Computed values

Task: estimate the r²SCAN+U result for WO5P (Pna2_1, no. 33).
Answer: 5d orbital population per W atom (occupied states) 3.2, DOS-weighted average of E − E_VBM over occupied W 5d states -5.45 eV, 3p orbital population per P atom (occupied states) 1.0, DOS-weighted average of E − E_VBM over occupied P 3p states -7.19 eV, 2p orbital population per O atom (occupied states) 5.0 and DOS-weighted average of E − E_VBM over occupied O 2p states -4.88 eV

Task: estimate the r2SCAN meta-GGA result for the Hf-Zr-Ir-Bi compound Hf3Zr3IrBi2 (P-62m, no. 189).
Answer: bare intraband plasma frequency ħω_p 3.32 eV, smallest principal value of unscreened ħω_p 1.77 eV, lowest volume plasmon energy Ep 16.66 eV, solar energy absorption of an opaque layer 45 %, visible light transmittance of a 10 nm film 22 % and width of the hyperbolic region 0.00 eV

Q: What does r2SCAN meta-GGA give for TiNi3Ga2 (P-3m1) (remark: metallic, and in good metals electrons carry most of the heat)?
A: The bulk modulus divided by modulus of rigidity is 3.17, the longitudinal wave velocity is 5.59 km s⁻¹, the shear sound velocity is 2.63 km s⁻¹, the average acoustic velocity is 2.96 km s⁻¹, the Debye temperature θD is 383 K and the κL,min is 1.1 W/(m·K).

Q: What does r2SCAN meta-GGA give for the Ca-Cu-Ga-Al compound Ca2Cu3GaAl4 (P-4m2, no. 115)?
A: The imaginary part of the interband dielectric function at 3 eV is 10 and the imaginary part of the interband dielectric function at 5 eV is 5.2.

Q: What does r2SCAN meta-GGA give for the strontium ruthenium oxide Sr4RuO6 (R-3c, no. 167) (calculated at 600 K)?
A: The phonon thermal conductivity along the a axis is 2.2 W/(m·K), the b-axis lattice thermal conductivity is 2.2 W/(m·K) and the κph ∥ c is 2.7 W/(m·K).

Task: estimate the HSE06 hybrid DFT result for NbZrCN (Pmm2, no. 25).
Answer: density of states N(E) averaged over approximately EF ± 0.4 eV 0.258 states/eV per atom

Task: estimate the r²SCAN+rVV10 result for amorphous La53Al29Sr18 oxynitride with 16% N (remark: a learned potential made the glass).
Answer: Cahill minimum lattice thermal conductivity at 300 K 0.75 W/(m·K), Cahill-Pohl lower limit to the thermal conductivity at high T 0.82 W/(m·K), longitudinal acoustic (LA) sound velocity vLA 4.75 km s⁻¹ and transverse elastic wave velocity 2.36 km s⁻¹

Q: What does r²SCAN+U give for the beryllium iron fluoride BeFeF5 (Pnma, no. 62)?
A: The V/N is 14.2 Å3/atom.

Q: What does r2SCAN meta-GGA give for the (102) surface of ScHf2NiIr2Al3 (Amm2) (ending in 2 Ir over 2 Hf)?
A: The work function is 4.21 eV.

Task: estimate the DD-RSH-CAM result for Tl3TaSe4 (thallium tantalum selenide) (I-43m, no. 217) (lattice parameters set to Tl3TaS4 values).
Answer: theoretical minimum direct energy gap 2.340 eV

Task: estimate the r2SCAN meta-GGA result for the potassium lead cadmium fluoride K2PbCdF6 (P2_1/c, no. 14).
Answer: formation enthalpy -2.69 eV per atom

Task: estimate the r2SCAN meta-GGA result for Cu2ZnGeTe2S2 (Fmm2).
Answer: B0 65 GPa